DFT results

Within r2SCAN+rVV10, a Cd2Zn2Te3Se(11-1) slab (space group C2, monoclinic) (outermost layer CdTe, subsurface ZnTe, from the bulk band edges) is found to have a surface ionization potential (IP) of 5.5 eV.